[HSE06+SOC] Sn3TeS8 (space group R-3m), holes: 900 K Seebeck coefficient when doped to 1e+18 carriers per cubic centimeter = 359 uV/K, 900 K Seebeck coefficient when doped to 1e+19 carriers per cubic centimeter = 522 uV/K, 900 K Seebeck coefficient when doped to 1e+20 carriers per cubic centimeter = 330 uV/K, 900 K Seebeck coefficient when doped to 1e+21 carriers per cubic centimeter = 130 uV/K
[r2SCAN+rVV10 shifted to the HSE06 gap] BaH2Br4 (space group Fdd2): na(589 nm) = 1.88, refractive index along the b axis at 589 nm = 1.98, n (E ∥ c, λ = 589 nm) = 1.75
[r2SCAN+rVV10] Bi2Cu2ScO4S2 (space group I4/mmm, #139): magnitude of CQ(Cu) = 15.3 MHz, highest-frequency Cu NQR line = 7.64 MHz, electric field gradient (EFG) Vzz at scandium nuclei = 0.04 ×10²¹ V/m², electric field gradient (EFG) Vzz at oxygen nuclei = -4.78 ×10²¹ V/m², oxygen electric field gradient (EFG) asymmetry parameter = 0.85, magnitude of CQ(O) = 2.96 MHz
[r²SCAN] Heusler MgNi2In (space group Fm-3m, #225): ħω_max = 36 meV